GaP(110) (F-43m) on top of C(110) (Fd-3m), coincidence cell 2 / r2SCAN+rVV10 / shortest distance across the interface: 1.84 Å
Bi<sub>2</sub>Ba<sub>2</sub>O<sub>2</sub>Te<sub>2</sub>S [No. 12] / DFT (LDA) (remark: doubtful: it includes the strain energy of another functional's geometry) / ΔE<sub>mix</sub> vs. C2/m Ba<sub>2</sub>Bi<sub>2</sub>O<sub>2</sub>S<sub>3</sub> and C2/m Ba<sub>2</sub>Bi<sub>2</sub>O<sub>2</sub>Te<sub>3</sub>: -19.45 meV per atom
SrV<sub>2</sub>O<sub>10</sub>P<sub>2</sub> [No. 43] / r2SCAN+U and HSE06 / elastic stiffness constant C<sub>11</sub>: 143 GPa / elastic stiffness constant C<sub>12</sub>: 62.4 GPa / elastic stiffness constant C<sub>13</sub>: 102 GPa / elastic stiffness constant C<sub>22</sub>: 237 GPa / elastic stiffness constant C<sub>23</sub>: 75.4 GPa / elastic stiffness constant C<sub>33</sub>: 233 GPa
AgCd2IO6 [R3] / r2SCAN shifted to the HSE06 gap / theoretical energy difference ΔE (absorption onset minus band gap): 0.30 eV / direct optical absorption onset E<sub>onset</sub> at 10 μm⁻¹: 3.55 eV / α<sub>direct</sub> at λ = 589 nm: 1.6 per μm / ideal solar cell efficiency for a 0.5 μm thick absorber with direct absorption only: 21.8 %
Fr2PtI6 [Fm-3m] / r2SCAN+rVV10 / theoretical band gap: 0.64 eV
PtRhFeV [No. 47] / DFT (r2SCAN) / magnetization: 0.37 T / spin polarization of the density of states at the Fermi level: -75 %
MnHgNa<sub>2</sub>I<sub>6</sub> [No. 146] / r2SCAN+U+rVV10 / average volume per atom: 35.8 Å³ per atom
Rh<sub>3</sub>Ti<sub>2</sub>Ca [No. 123] / DFT (r2SCAN) / bare plasma frequency ω<sub>pl</sub>: 3.55 eV / root-mean-square Fermi velocity: 3.52 ×10⁵ m/s / resistivity–mean free path product (ρλ): 15.3 ×10⁻¹⁶ Ω m² / smallest intraband plasma frequency: 3.08 eV / max. plasma freq.: 4.33 eV / product of resistivity and electron mean free path along the most favourable axis: 10.9 ×10⁻¹⁶ Ω m²
Al<sub>2</sub>RhFe(110) [No. 123] / DFT (r2SCAN) / electron work function: 4.75 eV
SnZn<sub>5</sub>Ca<sub>6</sub> [No. 71] / DFT (r2SCAN) / CIELAB lightness: 80 / redness (a*): -1 / CIE b*: 1 / C* (CIELAB color): 2
trigonal MgI2(0001)/orthorhombic LaCrO3(110) / r2SCAN+rVV10 / work of interfacial separation: 0.249 J m-2 / shortest distance across the interface: 3.37 Å / interface dipole potential step ΔV: -0.0705 eV
Sc<sub>8</sub>CTe<sub>3</sub>Se<sub>3</sub> [No. 166] / DFT (r2SCAN) / rigidity modulus: 42.1 GPa / E: 104 GPa / Poisson's ratio (μ): 0.23 / ρ: 4.71 g/cc / bulk modulus: 64.3 GPa / A^U: 0.41